Crystal & Symmetry & Method & Result \\
\hline
tetragonal LiCoSi & P4/nmm, #129 & r2SCAN meta-GGA & mass density 3.71 g/cm^3; E_coh 3.96 eV/atom; electronic density of states at the Fermi level N(E_F) 0.25 per eV per atom \\
orthorhombic K2PtS2 & Immm, #71 & r2SCAN+rVV10 & mass density 4.74 g/cm^3; energy relative to competing phases -120 meV atom⁻¹; E_coh 3.94 eV/atom \\